First-principles data

DyFeO3 [Pnma]; r2SCAN+U; total magnetization excluding 4f moments 0.00 μB per formula unit